Simulation summary

r²SCAN predicts that rock-salt BaS has a unit cell volume (8 atoms) of 268.2 Å³.

GGA-PBEsol gives Rb₂CuCrI₆ (space group P-3m1) a unit cell volume of 353.1 Å³ and a number of formula units Z of 1.

r²SCAN predicts that Nb₄AuIn (space group Cmmm) has a cell volume V (Z = 2) of 220.3 Å³.

PET-OMAD-S (machine-learned potential) predicts that MgZn2HgSe4 (space group Fmm2) has a cell volume V (32 atoms) of 792.1 Å³ and a volume per atom of 24.75 Å³.

r²SCAN+rVV10 gives ZnInGaTe₂S₂ (space group P1) a unit cell volume of 189.9 Å³, a number of formula units Z of 1 and a volume per atom of 27.13 Å³.

r²SCAN+U gives CuNbO₃ (space group C2/m) a unit cell volume of 550.0 Å³, a number of formula units Z of 8 and a volume per atom of 13.75 Å³.

r²SCAN+U predicts that Li₂Ni₅MnO₈ (space group P4₁22) has a cell volume of 569.6 Å³ and a number of atoms in the cell of 64.

r²SCAN gives Na2BaCdSb2 (space group Pmc21) a cell volume V of 377.3 Å³ and a number of atoms in the cell of 12.

GGA-PBEsol gives CeCuOTe (space group P4/nmm) a cell volume V of 149.8 Å³ and a number of atoms in the cell of 8.

r²SCAN gives CdAsP (space group Pna2₁) a unit cell volume of 303.0 Å³, a number of formula units Z of 4 and a volume per atom of 25.25 Å³.

LDA predicts that Ca3ZnO (space group Pm-3m) has a unit-cell volume of 103.8 Å³ and a number of formula units Z of 1.

HSE06+D3(BJ) predicts that Zr₃TiP₂S₄ (space group Pm) has a unit cell volume of 188.5 Å³ and a number of formula units Z of 1.

HSE gives NbTa₃ (space group P4₂/mmc) a conventional cell volume of 148.0 Å³ and a number of formula units Z of 2.

GGA-PBEsol gives MoAg (space group Pmma) a cell volume (4 atoms) of 63.16 Å³ and a volume per atom of 15.79 Å³.

r²SCAN gives NaRhSi (space group P4/nmm) a unit cell volume (Z = 2) of 113.0 Å³.

HSE gives Sr2AlNbO6 (space group Fm-3m) a unit cell volume of 469.2 Å³, a number of atoms in the cell of 40 and a volume per atom of 11.73 Å³.

Stillinger-Weber (force field) predicts that CdZn3S4 (space group P-4m2) has a unit cell volume of 167.6 Å³ and a number of formula units Z of 1.

r²SCAN gives GeV₂C₂Sn (space group I-4m2) a conventional cell volume of 195.8 Å³ and a number of atoms in the cell of 12.

HSE predicts that PtGeO (space group Pca2₁) has a conventional cell volume of 165.6 Å³, a number of formula units Z of 4 and a volume per atom of 13.80 Å³.

r²SCAN+U predicts that MoBAs₂O₉ (space group P4cc) has a volume of the conventional unit cell (52 atoms) of 638.0 Å³.

r²SCAN predicts that CuAg₅Sn₂Sb₂ (space group Pm) has a unit cell volume of 209.1 Å³ and a number of atoms in the cell of 10.

HSE gives Ca₄Zn (space group I4/mmm) a unit cell volume (Z = 2) of 361.9 Å³ and a volume per atom of 36.19 Å³.

r²SCAN gives Mg6CdZnSe8 (space group P4/mmm) a unit cell volume of 330.6 Å³ and a number of formula units Z of 1.

r²SCAN predicts that MgPt₂Si₂ (space group C2/m) has a volume of the unit cell of 164.8 Å³, a number of formula units Z of 2 and a volume per atom of 16.48 Å³.